Computed values

| Compound | Symmetry | Case | Method | Remark | Result |
|---|---|---|---|---|---|
| TaCu6Al5 | Cmmm | - | PET-OMAD-S (machine-learned potential) | doubtful: it relaxed to a cell whose proportions differ from the given one's by over 8% | volume 13.3 Å³ per atom |
| HfZr2Cu | P4/mmm | - | r2SCAN meta-GGA | - | volume 20.0 Å³ per atom |
| V2Ru3 | I4/mmm | - | HSE06 hybrid DFT | - | lowest optical phonon at the zone centre (negative if imaginary) 97.57 cm⁻¹ |
| Y5Co2O12 | P1 | - | r2SCAN+U | - | net magnetic moment 0.00 μB per atom |
| AgHg2GaSe2S2 | Cm | - | r2SCAN+SOC | - | volume 25.4 Å³ per atom |
| HfSnS4 | P2_1/m | two-dimensional crystal, 1L | HSE06+D3 | - | surface ionization energy 7.20 eV |
| Ba2SmZrO6 | C2/m | - | DFT (PBEsol) | - | elastic Debye temperature 366.1 K |
| Ca2LaYMg2Ta2O12 | P1 | - | r2SCAN meta-GGA | - | volume 12.1 Å³ per atom |